- Ga2AlN3 [P3m1]: PBEsol unit-cell volume (Z = 1) 66.41 Å³, volume per atom 11.07 Å³
- hexagonal Zr4SnC2Se [P-6m2]: r2SCAN unit-cell volume 138.7 Å³, number of formula units Z 1, volume per atom 17.33 Å³
- cubic Mg2ScPd [F-43m]: PBEsol unit-cell volume (16 atoms) 294.9 Å³
- hexagonal CaAuSb [P63mc]: r2SCAN unit-cell volume (6 atoms) 150.4 Å³
- cubic Mg2OsH6 [Fm-3m]: PBEsol unit-cell volume (36 atoms) 289.2 Å³
- tetragonal WVN2 [P4/mmm]: PBEsol unit-cell volume (4 atoms) 37.42 Å³
- TiN: PET-MAD-S 1.6 (machine-learned potential) unit-cell volume 76.32 Å³, number of formula units Z 4
- monoclinic Ti5Pt [P2/m]: PET-OMAD-S (machine-learned potential) unit-cell volume 95.45 Å³, number of atoms in the cell 6
- CsBeGaI4 [P21/m]: r2SCAN+rVV10 unit-cell volume 527.1 Å³, number of formula units Z 2
- InSnTe2 [P4/mmm]: LAK unit-cell volume (4 atoms) 135.8 Å³
- tetragonal ScNb2Mg [P4/mmm]: HISS unit-cell volume (4 atoms) 78.25 Å³
- orthorhombic Li5Mg3 [Cmmm]: MEAM (force field) unit-cell volume 320.8 Å³, number of atoms in the cell 16
- hexagonal ScFe5 [P6/mmm]: r2SCAN (remark: doubtful) unit-cell volume 83.66 Å³, number of formula units Z 1
- PdAg3 [I4/mmm]: r2SCAN+SOC unit-cell volume 132.8 Å³, number of formula units Z 2
- monoclinic Al5InAs6 [Cm]: PBEsol (remark: doubtful) unit-cell volume (24 atoms) 568.8 Å³
- orthorhombic Pt2S3 [Pmmn]: rev-vdW-DF2 unit-cell volume 209.5 Å³, number of atoms in the cell 10
- ZrTiSe4 [Imma]: r2SCAN+rVV10 unit-cell volume 577.7 Å³, number of formula units Z 4, volume per atom 24.07 Å³
- TiPN3 [Amm2]: r2SCAN unit-cell volume (10 atoms) 127.4 Å³
- cubic CrGe4 [Im-3m]: LDA unit-cell volume (Z = 2) 171.5 Å³
- hexagonal NaBaTaReO6 [P63mc]: HSE06 unit-cell volume 521.2 Å³, number of formula units Z 4, volume per atom 13.03 Å³
- monoclinic Nb4WCN4 [C2]: r2SCAN unit-cell volume (20 atoms) 215.8 Å³, volume per atom 10.79 Å³
- tetragonal NaRu3P3 [I4/mmm]: r2SCAN+rVV10 unit-cell volume 445.8 Å³, number of formula units Z 4
- double perovskite Sr2MnMoO6 [P21/c]: PBE+U unit-cell volume (Z = 2) 265.4 Å³, volume per atom 13.27 Å³
- orthorhombic TaWMo [Fmm2]: PET-OMAD-S (machine-learned potential) unit-cell volume 193.7 Å³, number of atoms in the cell 12, volume per atom 16.14 Å³